r²SCAN+rVV10 gives Cs3Ce2DyS6 [No. 12] a net moment without the 4f moments of Dy of 2 μB per formula unit and a magnetisation without the 4f moments of Dy of 0.064 T.